Calculated properties

Within r²SCAN+rVV10, amorphous HfO$_{2}$-Al$_{2}$O$_{3}$-TiO$_{2}$ (molar ratio 70.4:23.5:6.2) (remark: a learned potential made the glass) is found to have a mass per unit volume of 7.252 g cm⁻³, an elastic modulus of 153.249 GPa, a mean number of nearest neighbours around a cation of 5.741, an average bond distance of 2.009 Å and a ΔE$_{f}$ of -3.522 eV per atom.

triclinic Sr$_{3}$Te$_{5}$W [P$\bar{1}$] was studied in r2SCAN meta-GGA, where its crystal density equals 5.76 g cm⁻³, its formation energy ΔE$_{cp}$ relative to the most competing phases equals 56 meV per atom, its E$_{coh}$ equals 4.09 eV per atom and its total density of states (TDOS) at E$_{F}$ equals 0.07 per eV per atom.

Ca3AlSb3 [Pnma] was studied in r2SCAN meta-GGA, where its crystal density equals 4.09 g cm⁻³, its formation energy ΔE$_{cp}$ relative to the most competing phases equals -15 meV per atom and its E$_{coh}$ equals 3.52 eV per atom. In the lab, Ca3AlSb3 (Pnma) shows a density of 4.14 g/cm³ (orthorhombic, calculated from X-ray cell).

Within r2SCAN meta-GGA, tetragonal Sr2FrF5 [I4/mmm, no. 139] is found to have a crystal density of 5.037 g cm⁻³, an average nearest-neighbour interatomic distance of 2.483 Å, a cell length a of 4.735 Å, a lattice constant c of 14.51 Å and an average distance from the Sr site to its 5 nearest neighbors of 2.374 Å.